{"compound": "tausonite (strontium titanium oxide)", "system": "electrons", "method": "HSE06+SOC", "Seebeck coefficient (1e+18 cm⁻³ doping, 600 K) [μV K⁻¹]": -691, "Seebeck coefficient (1e+19 cm⁻³ doping, 600 K) [μV K⁻¹]": -494, "Seebeck coefficient (1e+20 cm⁻³ doping, 600 K) [μV K⁻¹]": -299, "Seebeck coefficient (1e+21 cm⁻³ doping, 600 K) [μV K⁻¹]": -128}
{"compound": "ZnAl4As4Se", "space_group": "R3m", "system": "electrons", "method": "r²SCAN+SOC", "Seebeck coefficient (1e+18 cm⁻³ doping, 600 K) [μV K⁻¹]": -564, "Seebeck coefficient (1e+19 cm⁻³ doping, 600 K) [μV K⁻¹]": -367, "Seebeck coefficient (1e+20 cm⁻³ doping, 600 K) [μV K⁻¹]": -181, "Seebeck coefficient (1e+21 cm⁻³ doping, 600 K) [μV K⁻¹]": -49}
{"compound": "Li2AgGe", "space_group": "R-3m", "system": "electrons", "method": "HSE06+SOC", "Seebeck coefficient (1e+18 cm⁻³ doping, 600 K) [μV K⁻¹]": 6, "Seebeck coefficient (1e+19 cm⁻³ doping, 600 K) [μV K⁻¹]": 6, "Seebeck coefficient (1e+20 cm⁻³ doping, 600 K) [μV K⁻¹]": 6, "Seebeck coefficient (1e+21 cm⁻³ doping, 600 K) [μV K⁻¹]": 6}
{"compound": "GeP2Se6", "space_group": "R3", "system": "electrons", "method": "HSE06+SOC", "Seebeck coefficient (1e+18 cm⁻³ doping, 600 K) [μV K⁻¹]": -414, "Seebeck coefficient (1e+19 cm⁻³ doping, 600 K) [μV K⁻¹]": -228, "Seebeck coefficient (1e+20 cm⁻³ doping, 600 K) [μV K⁻¹]": -121, "Seebeck coefficient (1e+21 cm⁻³ doping, 600 K) [μV K⁻¹]": -86}
{"compound": "In3SiF7", "space_group": "Cm", "system": "electrons", "method": "HSE06+SOC", "Seebeck coefficient (1e+18 cm⁻³ doping, 600 K) [μV K⁻¹]": -608, "Seebeck coefficient (1e+19 cm⁻³ doping, 600 K) [μV K⁻¹]": -410, "Seebeck coefficient (1e+20 cm⁻³ doping, 600 K) [μV K⁻¹]": -217, "Seebeck coefficient (1e+21 cm⁻³ doping, 600 K) [μV K⁻¹]": -69}
{"compound": "Sr3Y(BO3)3", "space_group": "R-3", "system": "holes", "method": "r²SCAN+SOC", "remark": "The holes are so heavy that they may hop rather than move in bands, which the calculation assumes", "Seebeck coefficient (1e+18 cm⁻³ doping, 600 K) [μV K⁻¹]": 817, "Seebeck coefficient (1e+19 cm⁻³ doping, 600 K) [μV K⁻¹]": 619, "Seebeck coefficient (1e+20 cm⁻³ doping, 600 K) [μV K⁻¹]": 420, "Seebeck coefficient (1e+21 cm⁻³ doping, 600 K) [μV K⁻¹]": 219}
{"compound": "YB4", "space_group": "P4/mbm", "system": "holes", "method": "r²SCAN+SOC", "remark": "The undoped crystal's own electrons and holes change the coefficient by 10 μV/K or more up to 10²¹ per cm³ at 300 K, up to 10²¹ at 600 K and up to 10²¹ at 900 K, and the second set's often at heavier doping and lower temperature too. Those values hang on the overlap, and on giving electrons and holes the same relaxation time. r2SCAN can close a real gap. HSE06 gives these bands no gap", "Seebeck coefficient (1e+18 cm⁻³ doping, 600 K) [μV K⁻¹]": 2, "Seebeck coefficient (1e+19 cm⁻³ doping, 600 K) [μV K⁻¹]": 2, "Seebeck coefficient (1e+20 cm⁻³ doping, 600 K) [μV K⁻¹]": 3, "Seebeck coefficient (1e+21 cm⁻³ doping, 600 K) [μV K⁻¹]": 7}
{"compound": "Rb2(N3)I", "space_group": "P4/mbm", "system": "holes", "method": "HSE06+SOC", "Seebeck coefficient (1e+18 cm⁻³ doping, 600 K) [μV K⁻¹]": 759, "Seebeck coefficient (1e+19 cm⁻³ doping, 600 K) [μV K⁻¹]": 561, "Seebeck coefficient (1e+20 cm⁻³ doping, 600 K) [μV K⁻¹]": 365, "Seebeck coefficient (1e+21 cm⁻³ doping, 600 K) [μV K⁻¹]": 177}
{"compound": "LaInPO", "space_group": "R-3m", "system": "electrons", "method": "r²SCAN+SOC", "Seebeck coefficient (1e+18 cm⁻³ doping, 600 K) [μV K⁻¹]": -718, "Seebeck coefficient (1e+19 cm⁻³ doping, 600 K) [μV K⁻¹]": -520, "Seebeck coefficient (1e+20 cm⁻³ doping, 600 K) [μV K⁻¹]": -322, "Seebeck coefficient (1e+21 cm⁻³ doping, 600 K) [μV K⁻¹]": -140}
{"compound": "NaSr3TaO6", "space_group": "R-3c", "system": "electrons", "method": "r²SCAN+SOC", "Seebeck coefficient (1e+18 cm⁻³ doping, 600 K) [μV K⁻¹]": -714, "Seebeck coefficient (1e+19 cm⁻³ doping, 600 K) [μV K⁻¹]": -516, "Seebeck coefficient (1e+20 cm⁻³ doping, 600 K) [μV K⁻¹]": -318, "Seebeck coefficient (1e+21 cm⁻³ doping, 600 K) [μV K⁻¹]": -128}
{"compound": "Ba2ZnAs2", "space_group": "Ibam", "system": "holes", "method": "r²SCAN+SOC", "remark": "The undoped crystal's own electrons and holes change the coefficient by 10 μV/K or more up to 10¹⁹ per cm³ at 900 K, and the second set's often at heavier doping and lower temperature too. Those values hang on the gap, and on giving electrons and holes the same relaxation time. r2SCAN usually makes a gap too narrow. HSE06 gives these bands a gap of 1.11 eV", "Seebeck coefficient (1e+18 cm⁻³ doping, 600 K) [μV K⁻¹]": 700, "Seebeck coefficient (1e+19 cm⁻³ doping, 600 K) [μV K⁻¹]": 503, "Seebeck coefficient (1e+20 cm⁻³ doping, 600 K) [μV K⁻¹]": 306, "Seebeck coefficient (1e+21 cm⁻³ doping, 600 K) [μV K⁻¹]": 113}
{"compound": "LaCoC2", "space_group": "Cc", "system": "holes", "method": "r²SCAN+SOC", "remark": "The undoped crystal's own electrons and holes change the coefficient by 10 μV/K or more up to 10²⁰ per cm³ at 300 K, up to 10²¹ at 600 K and up to 10²¹ at 900 K, and the second set's often at heavier doping and lower temperature too. Those values, of which some even have their sign reversed, hang on the gap, and on giving electrons and holes the same relaxation time. r2SCAN usually makes a gap too narrow. HSE06 gives these bands a gap of 0.31 eV", "Seebeck coefficient (1e+18 cm⁻³ doping, 600 K) [μV K⁻¹]": -27, "Seebeck coefficient (1e+19 cm⁻³ doping, 600 K) [μV K⁻¹]": -24, "Seebeck coefficient (1e+20 cm⁻³ doping, 600 K) [μV K⁻¹]": 3, "Seebeck coefficient (1e+21 cm⁻³ doping, 600 K) [μV K⁻¹]": 91}
{"compound": "lithiowodginite (LiTa3O8)", "system": "electrons", "method": "r²SCAN+SOC", "Seebeck coefficient (1e+18 cm⁻³ doping, 600 K) [μV K⁻¹]": -685, "Seebeck coefficient (1e+19 cm⁻³ doping, 600 K) [μV K⁻¹]": -487, "Seebeck coefficient (1e+20 cm⁻³ doping, 600 K) [μV K⁻¹]": -291, "Seebeck coefficient (1e+21 cm⁻³ doping, 600 K) [μV K⁻¹]": -109}
{"compound": "Ca3Al3TaSi2O14", "space_group": "P321", "system": "electrons", "method": "HSE06+SOC", "Seebeck coefficient (1e+18 cm⁻³ doping, 600 K) [μV K⁻¹]": -780, "Seebeck coefficient (1e+19 cm⁻³ doping, 600 K) [μV K⁻¹]": -582, "Seebeck coefficient (1e+20 cm⁻³ doping, 600 K) [μV K⁻¹]": -383, "Seebeck coefficient (1e+21 cm⁻³ doping, 600 K) [μV K⁻¹]": -180}
{"compound": "LaLuO3", "space_group": "Pnma", "system": "holes", "method": "r²SCAN+SOC", "Seebeck coefficient (1e+18 cm⁻³ doping, 600 K) [μV K⁻¹]": 806, "Seebeck coefficient (1e+19 cm⁻³ doping, 600 K) [μV K⁻¹]": 607, "Seebeck coefficient (1e+20 cm⁻³ doping, 600 K) [μV K⁻¹]": 410, "Seebeck coefficient (1e+21 cm⁻³ doping, 600 K) [μV K⁻¹]": 220}
{"compound": "Ba3Ir(CN)3", "space_group": "P63/m", "system": "electrons", "method": "r²SCAN+SOC", "remark": "The undoped crystal's own electrons and holes change the coefficient by 10 μV/K or more up to 10¹⁸ per cm³ at 600 K and up to 10¹⁹ at 900 K, and the second set's often at heavier doping and lower temperature too. Those values hang on the gap, and on giving electrons and holes the same relaxation time. r2SCAN usually makes a gap too narrow. HSE06 gives these bands a gap of 1.15 eV", "Seebeck coefficient (1e+18 cm⁻³ doping, 600 K) [μV K⁻¹]": -518, "Seebeck coefficient (1e+19 cm⁻³ doping, 600 K) [μV K⁻¹]": -345, "Seebeck coefficient (1e+20 cm⁻³ doping, 600 K) [μV K⁻¹]": -163}
{"compound": "chalcopyrite AgGaS2", "space_group": "I-42d", "system": "electrons", "method": "HSE06+SOC", "Seebeck coefficient (1e+18 cm⁻³ doping, 600 K) [μV K⁻¹]": -375, "Seebeck coefficient (1e+19 cm⁻³ doping, 600 K) [μV K⁻¹]": -188, "Seebeck coefficient (1e+20 cm⁻³ doping, 600 K) [μV K⁻¹]": -60}
{"compound": "KNaO", "space_group": "P4/nmm", "system": "holes", "method": "r²SCAN+SOC", "Seebeck coefficient (1e+18 cm⁻³ doping, 600 K) [μV K⁻¹]": 866, "Seebeck coefficient (1e+19 cm⁻³ doping, 600 K) [μV K⁻¹]": 668, "Seebeck coefficient (1e+20 cm⁻³ doping, 600 K) [μV K⁻¹]": 470, "Seebeck coefficient (1e+21 cm⁻³ doping, 600 K) [μV K⁻¹]": 280}
{"compound": "α-germanium monotelluride", "space_group": "R3m", "system": "holes", "method": "r²SCAN+SOC", "remark": "The undoped crystal's own electrons and holes change the coefficient by 10 μV/K or more up to 10¹⁸ per cm³ at 600 K and up to 10¹⁹ at 900 K, and the second set's often at heavier doping and lower temperature too. Those values hang on the gap, and on giving electrons and holes the same relaxation time. r2SCAN usually makes a gap too narrow. HSE06 gives these bands a gap of 0.61 eV", "Seebeck coefficient (1e+18 cm⁻³ doping, 600 K) [μV K⁻¹]": 291, "Seebeck coefficient (1e+19 cm⁻³ doping, 600 K) [μV K⁻¹]": 373, "Seebeck coefficient (1e+20 cm⁻³ doping, 600 K) [μV K⁻¹]": 198, "Seebeck coefficient (1e+21 cm⁻³ doping, 600 K) [μV K⁻¹]": 71}
{"compound": "kesterite-type CZGS", "system": "holes", "method": "HSE06+SOC", "Seebeck coefficient (1e+18 cm⁻³ doping, 600 K) [μV K⁻¹]": 683, "Seebeck coefficient (1e+19 cm⁻³ doping, 600 K) [μV K⁻¹]": 486, "Seebeck coefficient (1e+20 cm⁻³ doping, 600 K) [μV K⁻¹]": 294, "Seebeck coefficient (1e+21 cm⁻³ doping, 600 K) [μV K⁻¹]": 125}
{"compound": "ordered Sr0.25Ca0.75Te", "space_group": "Cmmm", "system": "electrons", "method": "HSE06+SOC", "Seebeck coefficient (1e+18 cm⁻³ doping, 600 K) [μV K⁻¹]": -569, "Seebeck coefficient (1e+19 cm⁻³ doping, 600 K) [μV K⁻¹]": -372, "Seebeck coefficient (1e+20 cm⁻³ doping, 600 K) [μV K⁻¹]": -184, "Seebeck coefficient (1e+21 cm⁻³ doping, 600 K) [μV K⁻¹]": -55}
{"compound": "Sr2CaMoO6", "space_group": "P21/c", "system": "electrons", "method": "HSE06+SOC", "Seebeck coefficient (1e+18 cm⁻³ doping, 600 K) [μV K⁻¹]": -705, "Seebeck coefficient (1e+19 cm⁻³ doping, 600 K) [μV K⁻¹]": -507, "Seebeck coefficient (1e+20 cm⁻³ doping, 600 K) [μV K⁻¹]": -313, "Seebeck coefficient (1e+21 cm⁻³ doping, 600 K) [μV K⁻¹]": -140}
{"compound": "LaAuSb2", "space_group": "P4/nmm", "system": "holes", "method": "HSE06+SOC", "Seebeck coefficient (1e+21 cm⁻³ doping, 600 K) [μV K⁻¹]": -32}
{"compound": "SrGa2Te4", "space_group": "I422", "system": "electrons", "method": "r²SCAN+SOC", "remark": "The undoped crystal's own electrons and holes change the coefficient by 10 μV/K or more up to 10¹⁸ per cm³ at 600 K and up to 10¹⁹ at 900 K, and the second set's often at heavier doping and lower temperature too. Those values hang on the gap, and on giving electrons and holes the same relaxation time. r2SCAN usually makes a gap too narrow. HSE06 gives these bands a gap of 0.71 eV", "Seebeck coefficient (1e+18 cm⁻³ doping, 600 K) [μV K⁻¹]": -321, "Seebeck coefficient (1e+19 cm⁻³ doping, 600 K) [μV K⁻¹]": -201, "Seebeck coefficient (1e+20 cm⁻³ doping, 600 K) [μV K⁻¹]": -65}
{"compound": "K2CuP", "space_group": "Cmcm", "system": "holes", "method": "r²SCAN+SOC", "remark": "The undoped crystal's own electrons and holes change the coefficient by 10 μV/K or more up to 10¹⁸ per cm³ at 900 K, and the second set's often at heavier doping and lower temperature too. Those values hang on the gap, and on giving electrons and holes the same relaxation time. r2SCAN usually makes a gap too narrow. HSE06 gives these bands a gap of 1.88 eV", "Seebeck coefficient (1e+18 cm⁻³ doping, 600 K) [μV K⁻¹]": 765, "Seebeck coefficient (1e+19 cm⁻³ doping, 600 K) [μV K⁻¹]": 567, "Seebeck coefficient (1e+20 cm⁻³ doping, 600 K) [μV K⁻¹]": 371, "Seebeck coefficient (1e+21 cm⁻³ doping, 600 K) [μV K⁻¹]": 186}
{"compound": "lithium scandate (LiScO2)", "space_group": "I41/amd", "system": "holes", "method": "HSE06+SOC", "Seebeck coefficient (1e+18 cm⁻³ doping, 600 K) [μV K⁻¹]": 810, "Seebeck coefficient (1e+19 cm⁻³ doping, 600 K) [μV K⁻¹]": 612, "Seebeck coefficient (1e+20 cm⁻³ doping, 600 K) [μV K⁻¹]": 414, "Seebeck coefficient (1e+21 cm⁻³ doping, 600 K) [μV K⁻¹]": 224}
{"compound": "BaZnZr2N4", "space_group": "Cmcm", "system": "electrons", "method": "HSE06+SOC", "Seebeck coefficient (1e+18 cm⁻³ doping, 600 K) [μV K⁻¹]": -506, "Seebeck coefficient (1e+19 cm⁻³ doping, 600 K) [μV K⁻¹]": -311, "Seebeck coefficient (1e+20 cm⁻³ doping, 600 K) [μV K⁻¹]": -136}
{"compound": "LiSr2SiO4F", "space_group": "P21/m", "system": "holes", "method": "r²SCAN+SOC", "Seebeck coefficient (1e+18 cm⁻³ doping, 600 K) [μV K⁻¹]": 761, "Seebeck coefficient (1e+19 cm⁻³ doping, 600 K) [μV K⁻¹]": 563, "Seebeck coefficient (1e+20 cm⁻³ doping, 600 K) [μV K⁻¹]": 366, "Seebeck coefficient (1e+21 cm⁻³ doping, 600 K) [μV K⁻¹]": 179}
{"compound": "SrTiTeO6", "space_group": "P312", "system": "holes", "method": "HSE06+SOC", "remark": "The holes are so heavy that they may hop rather than move in bands, which the calculation assumes", "Seebeck coefficient (1e+18 cm⁻³ doping, 600 K) [μV K⁻¹]": 826, "Seebeck coefficient (1e+19 cm⁻³ doping, 600 K) [μV K⁻¹]": 628, "Seebeck coefficient (1e+20 cm⁻³ doping, 600 K) [μV K⁻¹]": 429, "Seebeck coefficient (1e+21 cm⁻³ doping, 600 K) [μV K⁻¹]": 229}
{"compound": "SrCuSeF", "space_group": "P4/nmm", "system": "holes", "method": "r²SCAN+SOC", "Seebeck coefficient (1e+18 cm⁻³ doping, 600 K) [μV K⁻¹]": 690, "Seebeck coefficient (1e+19 cm⁻³ doping, 600 K) [μV K⁻¹]": 492, "Seebeck coefficient (1e+20 cm⁻³ doping, 600 K) [μV K⁻¹]": 297, "Seebeck coefficient (1e+21 cm⁻³ doping, 600 K) [μV K⁻¹]": 117}
{"compound": "Sr5Bi2O2", "space_group": "P4/mmm", "system": "holes", "method": "r²SCAN+SOC", "remark": "The undoped crystal's own electrons and holes change the coefficient by 10 μV/K or more up to 10¹⁸ per cm³ at 600 K and up to 10¹⁹ at 900 K, and the second set's often at heavier doping and lower temperature too. Those values hang on the gap, and on giving electrons and holes the same relaxation time. r2SCAN usually makes a gap too narrow. HSE06 gives these bands a gap of 0.63 eV", "Seebeck coefficient (1e+18 cm⁻³ doping, 600 K) [μV K⁻¹]": 399, "Seebeck coefficient (1e+19 cm⁻³ doping, 600 K) [μV K⁻¹]": 235, "Seebeck coefficient (1e+20 cm⁻³ doping, 600 K) [μV K⁻¹]": 112}
{"compound": "Hf2ZrGeO8", "space_group": "I-42m", "system": "electrons", "method": "r²SCAN+SOC", "Seebeck coefficient (1e+18 cm⁻³ doping, 600 K) [μV K⁻¹]": -805, "Seebeck coefficient (1e+19 cm⁻³ doping, 600 K) [μV K⁻¹]": -606, "Seebeck coefficient (1e+20 cm⁻³ doping, 600 K) [μV K⁻¹]": -408, "Seebeck coefficient (1e+21 cm⁻³ doping, 600 K) [μV K⁻¹]": -209}